DFT results

Mg2SiO4 (space group #36), antisite Mg on the Si sublattice, growth conditions giving the lowest defect formation energy
functional: r2SCAN with HSE06 band edges
remark: further charges may be stable
defect formation energy ΔHD,q (q = -1, EF = EV): 3.27 eV
defect formation energy ΔHD,q (q = -2, EF = EV): 5.44 eV

BaGa2HfCl8 (space group #10)
functional: r2SCAN+rVV10
hole DOS mass mdh: 1.4 mₑ
effective density of states in the valence band at 300 K: 4.2e+19 cm^-3
energy separation ΔE to the next valence band: 0.48 eV

Sc4Rh2ZnGa (space group #166)
functional: r2SCAN
resistivity–mean free path product along the worst axis: 14.6 ×10⁻¹⁶ Ω m²

In7Sn (space group #225)
functional: r2SCAN
absorption cross section per particle volume (C_abs/V) for a small sphere immersed in water, 400 to 700 nm: 3.7 μm²/μm³
absorption cross section per particle volume (C_abs/V) for a small sphere immersed in water, 700 to 1350 nm: 1.2 μm²/μm³